Simulation summary

Crystal & Space group & Functional & Result \\
\hline
InGaSe2 & P-6m2, hexagonal & r²SCAN+rVV10 & unit-cell volume (8 atoms) 215.8 Å³; volume per atom 26.98 Å³ \\
CaSnF6 & Fm-3m, cubic & r²SCAN+U & unit-cell volume 598.4 Å³; number of atoms in the cell 32; volume per atom 18.70 Å³ \\
millerite (NiS) & - & r2SCAN & unit-cell volume (hexagonal axes) 249.7 Å³; number of atoms in the cell 18 \\
CuCd2NpO6 & C2/m & r²SCAN+U & unit-cell volume (20 atoms) 262.8 Å³ \\